First-principles data

compound, space group, functional, result, experiment
Ca1 F8 Lu1 Na2, I-4m2, r²SCAN, energy above the ground-state hull 53 meV atom⁻¹; atomization energy per atom 4.78 eV/atom; D(E_F) 0.54 per eV per atom; unenhanced Sommerfeld coefficient γ 15.4 mJ/(mol K²); mass density 4.44 g/cc, -
Mn1 S1 Se1, C2/m, r2SCAN+rVV10, energy above the ground-state hull 10 meV atom⁻¹; atomization energy per atom 3.81 eV/atom; D(E_F) 0.12 per eV per atom; unenhanced Sommerfeld coefficient γ 0.84 mJ/(mol K²); mass density 4.54 g/cc, -
Zr4Au3, I4/mmm, r²SCAN, energy above the ground-state hull 21 meV atom⁻¹; atomization energy per atom 5.23 eV/atom; D(E_F) 0.45 per eV per atom; unenhanced Sommerfeld coefficient γ 7.35 mJ/(mol K²); mass density 11.08 g/cc; spin-orbit-corrected formation energy per atom -0.537 eV/atom, -
Mg3 Rh2 Zn1, Cmmm, r²SCAN, energy above the ground-state hull 41 meV atom⁻¹; atomization energy per atom 3.32 eV/atom; D(E_F) 0.50 per eV per atom; unenhanced Sommerfeld coefficient γ 7.14 mJ/(mol K²); mass density 6.22 g/cc, -
Al1 Ga2 Pd1, Cmcm, r²SCAN, energy above the ground-state hull 106 meV atom⁻¹; atomization energy per atom 3.70 eV/atom; D(E_F) 0.22 per eV per atom; unenhanced Sommerfeld coefficient γ 2.12 mJ/(mol K²); mass density 6.95 g/cc, -
Ga1 Si3 Ti2, Amm2, r²SCAN, energy above the ground-state hull 10 meV atom⁻¹; atomization energy per atom 4.90 eV/atom; D(E_F) 0.32 per eV per atom; unenhanced Sommerfeld coefficient γ 4.44 mJ/(mol K²); mass density 4.75 g/cc, -
Ni1 Pt1 Sc2, P4/mmm, r²SCAN, energy above the ground-state hull 12 meV atom⁻¹; atomization energy per atom 5.49 eV/atom; D(E_F) 0.61 per eV per atom; unenhanced Sommerfeld coefficient γ 5.80 mJ/(mol K²); mass density 8.51 g/cc; spin-orbit-corrected formation energy per atom -0.885 eV/atom, -
HgNiO, Cmmm, r²SCAN, energy above the ground-state hull 307 meV atom⁻¹; atomization energy per atom 3.12 eV/atom; D(E_F) 0.37 per eV per atom; unenhanced Sommerfeld coefficient γ 2.58 mJ/(mol K²); mass density 10.01 g/cc; spin-orbit-corrected formation energy per atom -0.480 eV/atom, -
Ba3 Ga4 Mg1, Pmmn, r²SCAN, energy above the ground-state hull 91 meV atom⁻¹; atomization energy per atom 2.79 eV/atom; D(E_F) 0.37 per eV per atom; unenhanced Sommerfeld coefficient γ 7.04 mJ/(mol K²); mass density 4.77 g/cc, -
Co2 Ni5, C2/c, r²SCAN, energy above the ground-state hull 30 meV atom⁻¹; atomization energy per atom 4.66 eV/atom; D(E_F) 1.10 per eV per atom; unenhanced Sommerfeld coefficient γ 18.06 mJ/(mol K²); mass density 9.23 g/cc, -
PdSi2P3, Imm2, r²SCAN, energy above the ground-state hull 20 meV atom⁻¹; atomization energy per atom 4.24 eV/atom; D(E_F) 0.12 per eV per atom; unenhanced Sommerfeld coefficient γ 1.68 mJ/(mol K²); mass density 3.86 g/cc, -
Cr1 H6 Mg2, Fm-3m, r²SCAN, energy above the ground-state hull 55 meV atom⁻¹; atomization energy per atom 2.46 eV/atom; D(E_F) 0.18 per eV per atom; unenhanced Sommerfeld coefficient γ 3.78 mJ/(mol K²); mass density 2.45 g/cc, -
S7 Sc2 Y3, C2/m, r²SCAN, energy above the ground-state hull 13 meV atom⁻¹; atomization energy per atom 5.75 eV/atom; D(E_F) 0.12 per eV per atom; unenhanced Sommerfeld coefficient γ 3.4 mJ/(mol K²); mass density 3.78 g/cc, -
Ga1 Ge5 Y8, I-4, r²SCAN, energy above the ground-state hull 34 meV atom⁻¹; atomization energy per atom 4.87 eV/atom; D(E_F) 0.52 per eV per atom; unenhanced Sommerfeld coefficient γ 17.2 mJ/(mol K²); mass density 5.46 g/cc, -
La2 Ni2 Sn3, Cmcm, r²SCAN, energy above the ground-state hull 92 meV atom⁻¹; atomization energy per atom 4.44 eV/atom; D(E_F) 0.47 per eV per atom; unenhanced Sommerfeld coefficient γ 7.77 mJ/(mol K²); mass density 7.60 g/cc; spin-orbit-corrected formation energy per atom -0.592 eV/atom, -
Y2Sn, P-62m, r²SCAN, energy above the ground-state hull 25 meV atom⁻¹; atomization energy per atom 4.58 eV/atom; D(E_F) 0.35 per eV per atom; unenhanced Sommerfeld coefficient γ 2.49 mJ/(mol K²); mass density 5.59 g/cc; spin-orbit-corrected formation energy per atom -0.746 eV/atom, -
Au8 Bi3 Ca1, R3m, r²SCAN, energy above the ground-state hull 28 meV atom⁻¹; atomization energy per atom 3.23 eV/atom; D(E_F) 0.25 per eV per atom; unenhanced Sommerfeld coefficient γ 7.0 mJ/(mol K²); mass density 14.44 g/cc; spin-orbit-corrected formation energy per atom -0.180 eV/atom, -
CuAu3Al2, C2/m, r²SCAN, energy above the ground-state hull 43 meV atom⁻¹; atomization energy per atom 3.83 eV/atom; D(E_F) 0.27 per eV per atom; unenhanced Sommerfeld coefficient γ 3.84 mJ/(mol K²); mass density 12.34 g/cc; spin-orbit-corrected formation energy per atom -0.292 eV/atom, -
LaIrGeP, P4/nmm, r²SCAN, energy above the ground-state hull 50 meV atom⁻¹; atomization energy per atom 5.65 eV/atom; D(E_F) 0.34 per eV per atom; unenhanced Sommerfeld coefficient γ 3.24 mJ/(mol K²); mass density 8.63 g/cc; spin-orbit-corrected formation energy per atom -1.055 eV/atom, -
Co9 Ga4 Nd1, I4/mcm, r²SCAN, energy above the ground-state hull 56 meV atom⁻¹; D(E_F) 0.84 per eV per atom; unenhanced Sommerfeld coefficient γ 27.6 mJ/(mol K²); mass density 8.46 g/cc; net magnetisation without the 4f contribution 13.75 μB per formula unit, -
Au1 C1 Ru1 Sc2, P4/mmm, r²SCAN, energy above the ground-state hull 39 meV atom⁻¹; atomization energy per atom 5.73 eV/atom; D(E_F) 0.58 per eV per atom; unenhanced Sommerfeld coefficient γ 6.85 mJ/(mol K²); mass density 8.32 g/cc; spin-orbit-corrected formation energy per atom -0.661 eV/atom, -
Cr1 Gd1 O1 Se2, C2/m, r²SCAN, energy above the ground-state hull 9 meV atom⁻¹; atomization energy per atom 5.16 eV/atom; D(E_F) 0.05 per eV per atom; unenhanced Sommerfeld coefficient γ 0.60 mJ/(mol K²); mass density 7.11 g/cc, -
La3 Ni1 Pd1, P21/m, r²SCAN, energy above the ground-state hull 36 meV atom⁻¹; atomization energy per atom 4.54 eV/atom; D(E_F) 0.84 per eV per atom; unenhanced Sommerfeld coefficient γ 9.85 mJ/(mol K²); mass density 7.12 g/cc, -
As2 Ga2 Sr1, R-3m, r2SCAN+rVV10, energy above the ground-state hull 12 meV atom⁻¹; atomization energy per atom 3.60 eV/atom; D(E_F) 0.001 per eV per atom; unenhanced Sommerfeld coefficient γ 0.015 mJ/(mol K²); mass density 5.19 g/cc, "As2 Ga2 Sr1 (monoclinic, P2/m): density 5.175 g/cm³ (200 K, X-ray density)"